{"formula": "ordered Sn0.375Si0.625", "sg": "P-43m, #215", "xc": "SevenNet-l3i5 (machine-learned potential)", "cell volume [Å³]": 207.7, "number of atoms in the cell": 8, "volume per atom [Å³]": 25.96}
{"formula": "WPb2", "sg": "P6222", "xc": "PET-MAD-S 1.6 (machine-learned potential)", "cell volume (9 atoms) [Å³]": 199.6}
{"formula": "BeSc2SiN4", "sg": "I-42m, #121", "xc": "PET-OMat-S (machine-learned potential)", "cell volume [Å³]": 184.5, "number of formula units Z": 2, "volume per atom [Å³]": 11.53}
{"formula": "P2O3S2", "sg": "I213, #199", "xc": "r2SCAN+rVV10", "cell volume (28 atoms) [Å³]": 504.0}
{"formula": "Li2CN2", "sg": "I4/mmm, #139", "xc": "LDA", "cell volume (10 atoms) [Å³]": 112.3, "volume per atom [Å³]": 11.23}
{"formula": "C15b MgCu4Sn", "xc": "SevenNet-0 (machine-learned potential)", "cell volume (24 atoms) [Å³]": 353.3}
{"formula": "Rb2CrH5", "sg": "P4/mmm, #123", "xc": "r2SCAN", "cell volume [Å³]": 144.6, "number of formula units Z": 1, "volume per atom [Å³]": 18.07}
{"formula": "TiWCuAl", "sg": "F-43m, #216", "xc": "optB88-vdW", "cell volume [Å³]": 239.7, "number of atoms in the cell": 16, "volume per atom [Å³]": 14.98}
{"formula": "Fe8Co3Ni", "sg": "C2/m, #12", "xc": "HSE06", "cell volume [Å³]": 288.5, "number of formula units Z": 2}
{"formula": "Y2ScInN4", "sg": "R3m, #160", "xc": "PET-OMat-S (machine-learned potential)", "cell volume (hexagonal axes) [Å³]": 323.5, "number of atoms in the cell": 24}
{"formula": "Ga2O3", "sg": "P-3m1", "xc": "r2SCAN", "cell volume [Å³]": 53.12, "number of atoms in the cell": 5, "volume per atom [Å³]": 10.62}
{"formula": "Al2Rh", "sg": "C2/m", "xc": "PET-OMat-S (machine-learned potential)", "cell volume (12 atoms) [Å³]": 177.7}
{"formula": "Y2RuIr3Si4", "sg": "P-4m2, #115", "xc": "r2SCAN", "cell volume (Z = 1) [Å³]": 165.9}
{"formula": "V2RuAg", "sg": "Cmmm, #65", "xc": "r2SCAN", "cell volume [Å³]": 346.8, "number of formula units Z": 6, "volume per atom [Å³]": 14.45}
{"formula": "monteponite (CdO)", "xc": "r2SCAN", "cell volume (8 atoms) [Å³]": 104.2}
{"formula": "In4As2PSb", "sg": "P-42m", "xc": "LAK", "cell volume [Å³]": 247.4, "number of atoms in the cell": 8}
{"formula": "BaTe2", "sg": "I4/mcm, #140", "xc": "r2SCAN+rVV10", "cell volume [Å³]": 465.0, "number of atoms in the cell": 12, "volume per atom [Å³]": 38.75}
{"formula": "MgZn2P2", "sg": "P-3m1, #164", "xc": "PBEsol+D3(BJ)", "cell volume (Z = 1) [Å³]": 81.63, "volume per atom [Å³]": 16.33}
{"formula": "BiVO4", "sg": "P-4m2, #115", "xc": "PBE", "cell volume (6 atoms) [Å³]": 74.22}
{"formula": "La2ScTiO6", "sg": "Pm, #6", "xc": "PBEsol", "cell volume (Z = 1) [Å³]": 152.6, "volume per atom [Å³]": 15.26}
{"formula": "CuAs", "sg": "P63/mmc", "xc": "r2SCAN", "cell volume (Z = 2) [Å³]": 74.04, "volume per atom [Å³]": 18.51}
{"formula": "RuAl3", "sg": "Pm-3n, #223", "xc": "PBEsol", "cell volume (8 atoms) [Å³]": 115.2}
{"formula": "YRu4Ge2", "sg": "P42/mnm, #136", "xc": "r2SCAN", "cell volume [Å³]": 224.3, "number of atoms in the cell": 14, "volume per atom [Å³]": 16.02}
{"formula": "GaAl2N3", "sg": "Amm2, #38", "xc": "r2SCAN", "cell volume (24 atoms) [Å³]": 244.4, "volume per atom [Å³]": 10.18}